DFT results

Compound & Symmetry & System & Method & Remark & Result \\
\hline
LiMgNiPb & F-43m, No. 216 & - & r2SCAN meta-GGA & - & bulk modulus 69 GPa \\
SrC$_2$-II (10-1) surface & C2/c, No. 15 & outermost layer C, subsurface Sr, from the bulk band edges & HSE06 hybrid DFT & - & surface electron affinity 2.41 eV \\
KZnInCl$_6$ & P312, No. 149 & - & DFT (PBEsol) & - & volume 27.3 Å³ per atom \\
ordered Ta0.5Nb0.5CuAl & Amm2, no. 38 & - & r2SCAN meta-GGA & - & absorption of a small sphere in water (400 to 700 nm) 16 μm²/μm³; absorption of a small sphere in water (700 to 1350 nm) 3.8 μm²/μm³ \\
Zn(OH)F & Pnma, No. 62 & - & r2SCAN meta-GGA & - & energy above hull 25 meV/atom; cohesive energy 3.67 eV/atom; density 4.51 g/cm³ \\
Ta12MoO33 & C2 & - & r2SCAN meta-GGA & - & refractive indices for light polarised (along b) 2.108; refractive indices for light polarised (at θ = 68° from z and φ = 180° from x) 2.127; refractive indices for light polarised (at θ = 22° from z and φ = 0° from x) 2.154 \\
K$_2$S$_3$ & Cmc2$_1$, No. 36 & - & r2SCAN + spin-orbit coupling & - & undoped Seebeck coefficient with scattering by density of states (900 K) -908 μV/K \\
WOF$_4$ & P-1, No. 2 & - & DFT (PBE) & it relaxed far from the starting structure & lattice constant a 5.890 Å; lattice constant b 9.282 Å; lattice constant c 9.355 Å; cell angle α 110.36 degrees; cell angle β 90.54 degrees; cell angle γ 90.45 degrees \\
RuO$_2$ & C2/m, No. 12 & - & r2SCAN meta-GGA & - & lattice constant a 13.93 Å; lattice constant b 3.094 Å; lattice constant c 4.647 Å \\
Y$_2$NiPd$_3$Al$_4$ & P-4m2, No. 115 & - & r2SCAN meta-GGA & - & reflectance (450 nm) 45 %; reflectance (550 nm) 60 %; reflectance (633 nm) 65 %; reflectance (650 nm) 67 % \\
Ba3RhPt6B2 & R-3m & - & r2SCAN meta-GGA & - & width of hyperbolic range 0.00 eV; mean interband ε2 from 800 to 2500 nm 38 \\
ZnTi2O2(PO4)2 & Fdd2 & - & r2SCAN meta-GGA & - & energy above hull 82 meV/atom; cohesive energy 5.69 eV/atom; density 3.58 g/cm³ \\
monoclinic Ga$_2$O$_3$ & - & $\mathrm{Ni_{Ga}}$ defect, lattice site 4i, frac. coords [0.34, 0, 0.19] & r2SCAN with HSE06 band edges & - & zero phonon line (hole capture at charge -1) 2.27 eV; relaxation energy (hole capture at charge -1) 0.86 eV; mean phonon energy (hole capture at charge -1) 64 meV; lower bound on the Huang Rhys factor (hole capture at charge -1) 13.3; classical barrier to nonradiative capture (hole capture at charge -1) 0.58 eV; emission peak if radiative (hole capture at charge -1) 1.41 eV \\
arsenopyrite-type RhSb$_2$ & - & - & HSE06 hybrid DFT & - & theoretical band gap 0.12 eV \\
LiLa$_2$IrO$_6$ (010) surface & P2$_1$/c, No. 14 & outermost layer O, subsurface O & r2SCAN meta-GGA & - & outer atoms move out from slab middle (O) -0.17 Å \\
CuInO$_2$ (11-20) covered by Hf$_3$Al$_3$C$_5$ (0001) & - & - & r2SCAN+rVV10 & this method failed a lab check: work of separation & work of separation 2.95 J/m² \\
ScNbO$_4$ (110)/zinc-blende BN (110) heterojunction & - & - & r2SCAN+rVV10 with HSE06 band edges & - & valence offset (film less substrate) -1.88 eV; conduction offset (film less substrate) -2.54 eV \\
Ni (111) deposited on In$_2$O$_3$ (11−20) (corundum structure) & - & - & r2SCAN+rVV10 with HSE06 band edges & - & electron barrier -0.27 eV \\
Cu$_3$OF$_5$ & P-1, No. 2 & - & r2SCAN meta-GGA & - & site moments (O) 0.38 μB \\
ordered CoI$_{0.5}$Br$_{1.5}$ & P222$_1$, No. 17 & - & r2SCAN+U & - & volume 33.1 Å³ per atom \\
TiVCu & P4/nmm, No. 129 & - & r2SCAN meta-GGA & - & field gradient Vzz (Ti) -0.84 ×10²¹ V/m²; field gradient's asymmetry (Ti) 0.30; quadrupole coupling size (Ti) 5.01 MHz; highest NQR line (Ti) 1.06 MHz; field gradient Vzz (V) 1.92 ×10²¹ V/m²; field gradient's asymmetry (V) 0.25 \\
La$_2$NiAg$_3$ & Pmm2, No. 25 & - & r2SCAN meta-GGA & - & mean Bader charge (La) 1.46 e; mean Bader charge (Ni) -0.74 e; mean Bader charge (Ag) -0.73 e \\
Na$_3$MoCl$_6$ & P-31c, No. 163 & T = 300 K & r2SCAN+U+rVV10 & - & lattice thermal conductivity (a) 0.92 W/(m K); lattice thermal conductivity (b) 0.92 W/(m K); lattice thermal conductivity (c) 1.1 W/(m K) \\
CsIF$_6$ & R-3, No. 148 & - & DFT (PBEsol) & - & static dielectric constant 7.8 \\